Computed values

r2SCAN + spin-orbit coupling predicts that negative charge carriers (e⁻) in C8H8O4Zn [P-1, #2] has a Seebeck coefficient at 600 K and a carrier concentration of 1e+18 cm⁻³ of -625 μV/K, a Seebeck coefficient at 600 K and a carrier concentration of 1e+19 cm⁻³ of -427 μV/K, a Seebeck coefficient at 600 K and a carrier concentration of 1e+20 cm⁻³ of -230 μV/K and a Seebeck coefficient at 600 K and a carrier concentration of 1e+21 cm⁻³ of -46 μV/K.
HSE12s predicts that CdZn2Bi2 [P-3m1, #164] has a calculated band gap of 0.00 eV.
r²SCAN predicts that LaRhSi3 [I4mm, #107] has a formation energy of -0.86 eV per atom.
r²SCAN predicts that Ta6NiRh [Pm-3, #200] has a reflectance at a wavelength of 450 nm of 68 %, a reflectance at a wavelength of 550 nm of 64 %, a reflectance at a wavelength of 633 nm of 66 % and a reflectance at a wavelength of 650 nm of 66 %.